Simulation summary

With r2SCAN+U, we obtain for HfMoO4 in No. 14 a unit cell volume (72 atoms) of 859.0 Å³.
With DFT-r2SCAN, we obtain for Sr12Al14O33 in No. 1 a volume of the unit cell of 940.5 Å³ and a number of formula units Z of 1.
Calculations on SnGeSe2 in P4/mmm with DFT (LDA) yield a unit-cell volume of 93.35 Å³ and a number of formula units Z of 1.
Calculations on Ag2Cu5 in No. 139 with EAM (force field) yield a cell volume of 186.6 Å³ and a number of atoms in the cell of 14.
With DFT (LDA), we obtain for YGaI4 in No. 12 a unit-cell volume (12 atoms) of 437.7 Å³.
With DFT-r2SCAN, we obtain for Ti2Ta2AlC3 in No. 186 a unit cell volume (16 atoms) of 197.6 Å³.
With DFT-r2SCAN, we obtain for ordered Hf0.5Zr0.5O2 in No. 14 a unit-cell volume of 151.7 Å³ and a number of atoms in the cell of 12.
Calculations on Mg3N2 in P-3m1 with DFT-r2SCAN yield a volume of the conventional unit cell (Z = 1) of 57.18 Å³.
Calculations on SrScAlSe4 in No. 125 with DFT-r2SCAN yield a volume of the unit cell of 403.8 Å³ and a number of atoms in the cell of 14.
With DFT-r2SCAN, we obtain for PdBe3Cd4Sn8P16 in No. 82 a unit cell volume of 1464 Å³ and a number of atoms in the cell of 64.
Calculations on CsGaTe2 in No. 5 with DFT-PBE yield a volume of the conventional unit cell (Z = 8) of 1330 Å³.
Calculations on MnCoO4 in Imma with MACE-MPA-0 (machine-learned potential) yield a unit cell volume (24 atoms) of 266.7 Å³ and a volume per atom of 11.11 Å³.
With rev-vdW-DF2, we obtain for B1 NaH a volume of the conventional unit cell of 111.3 Å³, a number of formula units Z of 4 and a volume per atom of 13.91 Å³.
With DFT-r2SCAN, we obtain for Nb2W2Fe3 in P6/mmm a cell volume of 101.6 Å³ and a number of atoms in the cell of 7.
Calculations on Al2S2Te in No. 12 with rev-vdW-DF2 yield a volume of the conventional unit cell (20 atoms) of 468.2 Å³ and a volume per atom of 23.41 Å³.
With r2SCAN+D3(BJ), we obtain for Mg2Cd3S3Te2 in No. 160 a unit cell volume (hexagonal axes, 30 atoms) of 831.9 Å³ and a volume per atom of 27.73 Å³.
Calculations on Ti3Cu2Zn in No. 123 with DFT-r2SCAN yield a unit cell volume of 88.40 Å³ and a number of formula units Z of 1.
Calculations on BaAu3Sn in I4mm with DFT-r2SCAN yield a volume of the unit cell of 256.1 Å³, a number of formula units Z of 2 and a volume per atom of 25.61 Å³.
With DFT-PBEsol, we obtain for IrCo2NiCu4 in P4/mmm a unit-cell volume (Z = 1) of 91.03 Å³.
With rVV10, we obtain for SnB2O3Cl2 in No. 157 a unit cell volume of 107.8 Å³ and a number of atoms in the cell of 8.
Calculations on NbMo in Pm-3m with MACE-MPA-0 (machine-learned potential) yield a cell volume V of 33.80 Å³ and a number of formula units Z of 1.
With PET-OMat-S (machine-learned potential), we obtain for Pt5Ni4 in No. 139 a unit cell volume (Z = 2) of 245.7 Å³.
With DFT-PBEsol, we obtain for Hf2TiVTa4Ge4 in No. 38 a volume of the conventional unit cell (24 atoms) of 411.3 Å³.
With DFT-r2SCAN, we obtain for In3PS2 in No. 71 a cell volume V (Z = 2) of 258.1 Å³.